First-principles data

Q: What does r2SCAN+D3(BJ) give for C6H10Cl4N4Pd (P-1)?
A: The volume of the conventional unit cell is 306.6 Å³ and the number of atoms in the cell is 25.

Q: What does PBEsol give for SnZn₃Ti₄O₁₂ (Im3̄)?
A: The volume of the conventional unit cell is 415.9 Å³, the number of atoms in the cell is 40 and the volume per atom is 10.40 Å³.